Calculated properties

According to r2SCAN+rVV10, AgPb2IBr4 (C2/m) has a hole mass along an axis tilted 12° from [101] of 0.77 m0, a hole effective mass along b of 1.4 m0 and a hole mass along an axis tilted 10° from [10−1] of 1.9 m0.
According to r2SCAN+rVV10, Ag2CdSiTe2Se2 (C2) has a hole effective mass along b of 0.62 m0, an effective hole mass along a direction tilted 3° from the c axis of 0.72 m0 and a hole effective mass at 3° from the normal to the bc plane of 2.2 m0.
At the r2SCAN+U level, FrMo(SO4)2 (P-3) shows a hole eff. mass (ab plane) of 11 m0.
According to r2SCAN+U+rVV10, Ag3MoCl7 (Cm) has a hole effective mass along b of 2.3 m0, a hole band mass in a direction inclined at 16° to [100] of 9.2 m0 and a hole effective mass at 16° from the normal to the ab plane of 12 m0.
At the r2SCAN+U level, Nd4Ni3O8 (I4/mmm) shows a hole eff. mass (ab plane) of 6.0 m0.
According to r2SCAN meta-GGA, ScIn(AsO4)2 (I-4m2) has a hole eff. mass (ab plane) of 2.4 m0 and a hole effective mass along the c axis of 6.2 m0.
At the r2SCAN+rVV10 level, Rb3Pr2HoTe6 (C2/m) shows an a-axis hole mass m_h,a of 0.40 m0, a hole effective mass along b of 0.40 m0 and a hole effective mass perpendicular to the ab plane of 2.4 m0.
At the r2SCAN meta-GGA level, Gd2USe5 (Pnma) shows a hole effective mass along b of 0.76 m0 and a hole effective mass along the c axis of 4.8 m0.